VPd4Pt4 (No. 139) was studied in r²SCAN, where its interband ε2 (3 eV) equals 13 and its interband ε2 (5 eV) equals 4.8. Y2CuZn3Al4 (P-4m2) was studied in r²SCAN, where its interband ε2 (0.5 eV) equals 47, its interband ε2 (0.75 eV) equals 25, its interband ε2 (1 eV) equals 21, its interband ε2 (1.25 eV) equals 21, its interband ε2 (1.5 eV) equals 24 and its interband ε2 (2 eV) equals 21.